We ran r2SCAN+rVV10 on the americium iodide Am2I5 (space group P21/m) and found that its cell volume per atom is 39.8 Å3/atom.
When YCuZn intermetallic (space group Pnma) is calculated with r2SCAN, the free-carrier plasma energy without interband screening is 3.77 eV, the unscreened plasma energy (minimum over polarisation directions) is 3.17 eV, the lowest plasmon energy is 12.94 eV, the plasmonic quality factor −ε_1/ε_2 at 633 nm is 0.79, the solar energy absorption of an opaque layer is 33 % and the daylight transmission at 10 nm thickness is 36 %.